According to r2SCAN with spin–orbit coupling, TiFeNi14 intermetallic (space group P4/mmm) has a spin magnetisation of 0.75 T.